Computed values

compound	space group	system	method	remark	electron band mass [m₀]
C8H10KNO6S	P-1	-	r²SCAN+rVV10	-	5.20
AlGa3Se4F4	P3m1	-	vdW-DF3-opt2	-	0.22
LuGaB2O6	R-3	-	r2SCAN	-	0.58
Li3V2O2(PO4)2	P-1	-	r²SCAN+U	-	2.90
C14H18N2O3S	P-1	-	r²SCAN+rVV10	-	8.00
CH7N7O4	Pc	-	LDA	doubtful	7.10
Fr2SiB4O9	C2	-	r2SCAN	-	0.50
C10H8I2N2Pt	C2/c	P = 1 GPa	r²SCAN+D3(BJ)	doubtful	2.59
CaSe2	C2/c	-	r²SCAN+rVV10	-	0.18
BaTcO4	I4_1/a	-	r2SCAN	-	2.40
SrSeO4	I4_1/amd	-	r2SCAN	-	0.55
Cd2SnSeS3	Cm	-	PBEsol	-	0.18
delafossite CuAlO2	R-3m	-	r2SCAN	-	0.75
Cs2CuP	Cmcm	-	r²SCAN+rVV10	-	0.40
MoWO6	P-1	-	PBEsol	-	0.72
Ca2LaNbO6	C2/m	-	SCAN	-	0.90
Nb2Mo2O11	R-3m	ultrathin sheet, 2 monolayers	PBEsol	-	0.53
C2HCl5	Pnma	P = 2 GPa	r²SCAN+D4	doubtful	2.15
Na3Pa3UN8	R-3m	-	r2SCAN	-	11.00
BeZnS2	Pmn2_1	-	PBEsol	-	0.39
Mg3FeCr8O16	P1	-	r²SCAN+U	-	3.00
AgMgPt2O6	Cmmm	-	r2SCAN	-	3.20
YBrClI	P-1	+0.5% uniaxial strain along [010]	r²SCAN+D3(BJ)	-	1.27
LaNiIrO6	P312	-	r²SCAN+U	-	2.20